DFT results

| Compound | Space group | Method | Remark | Net moment per formula unit [μB] |
|---|---|---|---|---|
| triclinic BiZrO4 | P-1, triclinic | r2SCAN+rVV10 | - | 0.00 |
| KPdO3 | R-3 | DFT (r2SCAN) | the magnetic order is undecided | 1.0 |
| monoclinic Li2RhCl6 | P21/c, monoclinic | DFT (r2SCAN) | - | 0.00 |
| K2HgZn2SiTe6 | C2/c | DFT (r2SCAN) | - | 0.00 |
| rhombohedral HfTa2Co9 | R-3m, rhombohedral | DFT (r2SCAN) | - | 6.66 |
| orthorhombic PdTl2Po2 | Pbam, orthorhombic | r2SCAN+rVV10 | - | 0.00 |
| rhombohedral NaAlV3O8 | R-3m, rhombohedral | r2SCAN+U | - | 0.00 |
| hexagonal HoFe3Ge2 | P63/mmc, hexagonal | DFT (r2SCAN) | 4f moments left out; the magnetic order is undecided | 0.00 |
| rhombohedral FeMoO3 | R-3, rhombohedral | r2SCAN+U | - | 0.00 |
| tetragonal BiCd2BF4 | I-4, tetragonal | hybrid DFT (HSE06) | - | 0.00 |
| cubic Au2TiAl | Fm-3m, cubic | DFT (PBEsol) | - | 0.00 |
| cubic La3GdPt4Bi4 | P-43m, cubic | DFT (PBE) | another spin order may be lower | 7.01 |
| tetragonal K2MnZnF6 | P4/mmm, tetragonal | PBE+U | - | 0.00 |
| tetragonal Ti4Co2AlGa5 | I4mm, tetragonal | hybrid DFT (HSE06) | another spin order may be lower | 2.71 |
| rhombohedral Ag3Sn6As | R3m, rhombohedral | DFT (r2SCAN) | - | 0.00 |
| tetragonal FePt12In3 | P4/mmm, tetragonal | hybrid DFT (HSE06) | - | 7.26 |